DFT (r2SCAN) gives LaHfRh2 [P4/mmm] an energy above hull (E_hull) of 92 meV/atom, a cohesive energy E_c of 6.08 eV atom⁻¹, a DOS(E_F) of 0.81 per eV per atom, a band-structure Sommerfeld coefficient γ_band of 7.64 mJ/(mol K²), a ρ of 10.96 g/cm3 and an energy of formation including the spin-orbit interaction of -0.789 eV atom⁻¹.

DFT (r2SCAN) predicts that RaHg4 [I4/mmm] has an energy above hull (E_hull) of 0.0 meV/atom, a cohesive energy E_c of 1.06 eV atom⁻¹, a DOS(E_F) of 0.43 per eV per atom, a band-structure Sommerfeld coefficient γ_band of 5.00 mJ/(mol K²), a ρ of 11.29 g/cm3 and an energy of formation including the spin-orbit interaction of -0.419 eV atom⁻¹.

PBEsol+DMFT gives the (101) surface of TiHg [P4/mmm] (14.4 Å film) a Sommerfeld coefficient γ of 13.444 mJ/(mol K²).

DFT (r2SCAN) predicts that Na4Ga3Si3O12Br [P-43n] has a constant-volume heat capacity (Cv, 50 K) of 83 J/(mol K), a constant-volume heat capacity (Cv, 100 K) of 196 J/(mol K), a constant-volume heat capacity (Cv, 200 K) of 334 J/(mol K), a constant-volume heat capacity (Cv, 298 K) of 412 J/(mol K), a constant-volume heat capacity (Cv, 600 K) of 515 J/(mol K) and a constant-volume heat capacity (Cv, 1000 K) of 550 J/(mol K).

DFT (r2SCAN) gives Hf2NbIrO8 [Cmm2] a lowest zone-centre optic mode frequency (negative when imaginary) of 65.71 1/cm, a mean coefficient of linear thermal expansion at room temperature of 1.670 ×10⁻⁶ K⁻¹, a mean Gruneisen parameter ⟨γ⟩ (300 K) of 0.462, an isobaric heat capacity at room temperature of 226.7 J/(mol K) and a S(298.15 K) of 229.8 J/(mol K).

DFT (r2SCAN) predicts that Ba2Sr3Ga5Sn [P-6m2] has an energy above hull (E_hull) of 36 meV/atom, a cohesive energy E_c of 3.04 eV atom⁻¹, a DOS(E_F) of 0.20 per eV per atom, a band-structure Sommerfeld coefficient γ_band of 5.2 mJ/(mol K²), a ρ of 5.25 g/cm3 and an energy of formation including the spin-orbit interaction of -0.597 eV atom⁻¹.

PBEsol+DMFT gives cubic MgTi2O4 a Sommerfeld coefficient γ of 23.597 mJ/(mol K²).

r2SCAN+U gives TiNbO4 [C2/m] a vibrational entropy at 50 K of 4.8 J/(mol K), a vibrational entropy at 100 K of 21.6 J/(mol K), a vibrational entropy at 200 K of 66.6 J/(mol K), a vibrational entropy at 298 K of 107.4 J/(mol K), a vibrational entropy at 600 K of 196.2 J/(mol K) and a vibrational entropy at 1000 K of 268.8 J/(mol K).